With r2SCAN+D3(BJ), we obtain for BiTeCl (space group P63mc) a volume of 33 Å³ per atom.
Calculations on AgPoBr4 (space group #66) with r2SCAN+rVV10 yield a plasma frequency of 4.16 eV, a rms Fermi velocity of 11.5 ×10⁵ m/s, a resistivity times mean free path of 32.6 ×10⁻¹⁶ Ω m², a lowest plasma frequency of 0.24 eV, a highest plasma frequency of 5.11 eV and a resistivity times mean free path along best axis of 21.6 ×10⁻¹⁶ Ω m².
With r2SCAN+rVV10, we obtain for C18H2BrClF10 (space group #2) a nearest neighbours (C–H) of 1.08 Å, a nearest neighbours (C–F) of 1.33 Å, a nearest neighbours (C–C) of 1.38 Å, a nearest neighbours (C–Cl) of 1.72 Å and a nearest neighbours (C–Br) of 1.89 Å.
Calculations on CuH10C10P2O2I (space group C2) with r2SCAN and r2SCAN+rVV10 yield a refractive indices for light polarised (at θ = 24° from z and φ = 0° from x) of 1.717, a refractive indices for light polarised (along b) of 1.907 and a refractive indices for light polarised (at θ = 66° from z and φ = 180° from x) of 1.997.
Calculations on RbScSe2 (space group #164) with GGA-PBEsol yield a lowest optical phonon at the zone centre (negative if imaginary) of 65.83 cm⁻¹, a mean electronic relative permittivity of 6.656 and a long-wavelength refractive index (mean over directions) of 2.580.
With r2SCAN+rVV10, we obtain for Ba4Ga2Te2S5 (space group P4/mbm) a mean Bader charge (Ba) of 1.47 e, a mean Bader charge (Ga) of 1.02 e, a mean Bader charge (Te) of -0.79 e and a mean Bader charge (S) of -1.26 e.
With HSE, we obtain for the (102) surface plane of Ag2InGaS4 (space group #82) (terminated by Ag2InGaS3 over S, from the bulk band edges) a surface electron affinity of 4.7 eV.
Calculations on Y2Cu2Zn15 (space group R-3m) with r²SCAN yield a colour CIELAB (L*) of 78, a colour CIELAB (a*) of 4, a colour CIELAB (b*) of -7 and a colour CIELAB (C*) of 8.
With PBEsol on HSE06 bands, we obtain for p-type carriers in Al7BN8 (space group #8) a density of states mass of all valleys at 300 K of 1.9 m_e, an effective density of states at 300 K of 6.5 ×10¹⁹ per cm³, a modelled Seebeck coefficient at 1e18 per cm3 at 300 K of 520 μV/K, a modelled highest power factor at 300 K of 15 μW/(cm K²), an electronic permittivity of 4.20 and a static permittivity of 8.9.
With r²SCAN, we obtain for TbPdSb2 (space group #129) a bulk modulus of 75 GPa.
Calculations on MgLa2Y (space group #99) with TPSS yield a density of states within about 0.2 eV of the Fermi level of 1.313 states/eV per atom and a mean Fermi velocity of 2.691 10⁵ m/s.
Calculations on TiIrRhPt (space group #47) ([100] axis strained uniaxially by +1.5%) with r²SCAN (remark: without LO-TO splitting) yield a highest zone-center phonon frequency of 220 cm⁻¹.
With MACE-MPA-0+D3(BJ) (machine-learned potential), we obtain for Ta3NbCo4Ge4 (space group #215) ([110] axis strained uniaxially by +0.5%) a lowest optical phonon at the zone centre (negative if imaginary) of 101.6 cm⁻¹.
With GGA-PBEsol, we obtain for Y2Si3N6 (space group #12) (remark: doubtful) a hole mass (harmonic mean over directions) of 1.087 m_e.
With r²SCAN, we obtain for TlSe-type InGaTe2 a density of 5.90 g/cm³, an energy above competing phases of 103 meV/atom and a cohesive energy of 2.80 eV/atom.
With r²SCAN, we obtain for AuGaSe2 (space group #122) (at the lattice parameters of AgGaSe2) a lowest optical phonon at the zone centre (negative if imaginary) of -27.73 cm⁻¹.